First-principles data

Formula; Symmetry; Method; Frequency of the uppermost Cl NQR line [MHz]
LiTl2ScCl6; Fm-3m; r²SCAN+rVV10; 4.54